First-principles data

r2SCAN+rVV10 gives Na2Cs6Te (Fm-3m) a cell volume V of 3089 Å³, a number of atoms in the cell of 36 and a volume per atom of 85.81 Å³. PBE0 predicts that AcNbO4 (Cmc21) has a volume of the unit cell (Z = 4) of 339.1 Å³ and a volume per atom of 14.13 Å³. Tersoff (force field) predicts that Si (Ia-3) has a volume of the conventional unit cell of 293.3 Å³ and a number of atoms in the cell of 16. MACE-MPA-0+D3(BJ) (machine-learned potential) predicts that Ga2AlIn9Se12 (P31m) has a conventional cell volume (24 atoms) of 693.5 Å³. OFR2 gives SnAuAs (R3m) a unit cell volume (hexagonal axes) of 259.7 Å³ and a number of formula units Z of 3. DFT-r2SCAN predicts that Fe2BaSe3 (Pnma) has a unit cell volume of 609.6 Å³ and a number of atoms in the cell of 24. rev-vdW-DF2 gives MoNbSnS6 (P3m1) a cell volume of 177.7 Å³ and a number of atoms in the cell of 9. DFT-r2SCAN predicts that Rh2Y2Si (Immm) has a unit cell volume (Z = 2) of 195.1 Å³. LC-ωPBE predicts that ZnBaOS (P3m1) has a cell volume of 84.21 Å³ and a number of atoms in the cell of 4. rev-vdW-DF2 gives SnGeO4 (Cmmm) a cell volume V of 135.4 Å³ and a number of formula units Z of 2. r2SCAN+rVV10 predicts that Bi2CdK4 (R-3m) has a cell volume (hexagonal axes, Z = 3) of 962.4 Å³. PW91 gives fluorite-type CoSi2 (Fm-3m) a unit cell volume (12 atoms) of 154.3 Å³ and a volume per atom of 12.86 Å³.